Calculated properties

| crystal | symmetry | case | method | remark | result | experimental value |
|---|---|---|---|---|---|---|
| orthorhombic Mg2ScPN4 | No. 31 | - | r²SCAN shifted to the HSE06 gap | - | photon energy hν at the 1 per micron onset of direct absorption 4.39 eV; calculated blueshift of the absorption onset from the bandgap 0.36 eV; photon energy hν at the 10 per micron onset of direct absorption 5.09 eV; direct absorption coefficient at 589 nm 0.00 per μm; ideal solar conversion efficiency of a 0.5 micron thick PV cell without phonon-assisted absorption 0.0 % | - |
| Pb3O4 | P42/mbc | -1% biaxial strain in the (100) plane | DFT-PBEsol | - | calculated E_gap 1.2 eV | unstrained Pb3O4 (red lead, P42/mbc): band gap = 2.14 eV |
| hexagonal Y6MoSb2 | No. 189 | - | r²SCAN+rVV10 | - | mean atomic volume 28 Å³ per atom | - |
| Ru(0001) bonded to rock salt-structured CaO(001) | - | - | r²SCAN+rVV10 | this method failed a lab check: a work of adhesion's change between two substrates | work of separation 1.05 J m-2; W_adh (upper limit 2 × metal surface energy) 1.05 J m-2; contact angle 132 degrees | - |